| Formula | Symmetry | Functional | Calculated excess of the least direct gap over the band gap by DD-RSH-CAM [eV] |
|---|---|---|---|
| chalcopyrite ZnSiN2 | - | DD-RSH-CAM with spin-orbit coupling | 0.22 |
| orthorhombic La2H3P3O9 | #62 | DD-RSH-CAM with spin-orbit coupling | 0.00 |
| monoclinic CaGeSe2 | #14 | DD-RSH-CAM with spin-orbit coupling | 0.01 |
| LiAl2TaW2N6 | C2221 | DD-RSH-CAM with spin-orbit coupling | 0.67 |
| cubic ZnCd3S4 | #215 | DD-RSH-CAM with spin-orbit coupling | 0.00 |
| cubic TaHfBaKO6 | #216 | DD-RSH-CAM with spin-orbit coupling | 0.00 |